| Formula | Symmetry | System | Theory | Cubic anharmonic force as a percentage of the harmonic force at classical thermal displacements | Percentage contribution of four-phonon processes to the scattering of heat-carrying phonons | Coherences' conductivity κC as a percentage of total lattice thermal conductivity |
|---|---|---|---|---|---|---|
| Mg2NiO3 | Immm | at 600 K | r2SCAN+U | 21 | 13 | 4 |
| NiFeO3 | R3, #146 | calculated at 600 K | r2SCAN+U | 23 | 6 | 10 |
| BaGeSe2 | Pmc21, #26 | calculated at 600 K | r2SCAN+rVV10 | 29 | 10 | 15 |
| TbWB4 | Pbam, #55 | calculated at 300 K | DFT-r2SCAN | 11 | 2 | 1 |
| MnInCr4S8 | F-43m, #216 | calculated at 300 K | DFT-r2SCAN | 18 | 4 | 2 |
| B20-type manganese monogermanide | - | calculated at 600 K | DFT-r2SCAN | 29 | 9 | 13 |
| ZnSnSbP | Cc, #9 | calculated at 300 K | r2SCAN+rVV10 | 18 | 13 | 0.00 |
| SrAcAl3O7 | Cmm2 | at 300 K | DFT-r2SCAN | 15 | 9 | 13 |